DFT results

Compound & Symmetry & Method & Result \\
\hline
Sr2Ir2ZnGa & Ibam & r2SCAN & ε″ (interband, 3 eV) 13; ε″ (interband, 5 eV) 3.8 \\
Sn$_{3}$Pt$_{2}$Sc$_{3}$ & No. 189 & r2SCAN & ε″ (interband, 3 eV) 15; ε″ (interband, 5 eV) 9.2 \\
Sc$_{2}$NiN$_{2}$ & No. 139 & r2SCAN & ε″ (interband, 3 eV) 4.1; ε″ (interband, 5 eV) 7.6 \\
Ga$_{3}$Zn$_{4}$ & No. 71 & r2SCAN & ε″ (interband, 3 eV) 8.1; ε″ (interband, 5 eV) 1.2 \\
Nb2Ru5GaB2 & P4/mbm & r2SCAN & ε″ (interband, 3 eV) 25; ε″ (interband, 5 eV) 14 \\
Rh$_{2}$ScGe & No. 63 & r2SCAN & ε″ (interband, 0.5 eV) 28; ε″ (interband, 0.75 eV) 33; ε″ (interband, 1 eV) 22; ε″ (interband, 1.25 eV) 16; ε″ (interband, 1.5 eV) 16; ε″ (interband, 2 eV) 20 \\
ZrPoS & No. 156 & r2SCAN+rVV10 & ε″ (interband, 0.5 eV) 2.7; ε″ (interband, 0.75 eV) 13; ε″ (interband, 1 eV) 16; ε″ (interband, 1.25 eV) 31; ε″ (interband, 1.5 eV) 16; ε″ (interband, 2 eV) 6.5 \\
Ga$_{5}$NiY & No. 123 & r2SCAN & ε″ (interband, 3 eV) 17; ε″ (interband, 5 eV) 7.0 \\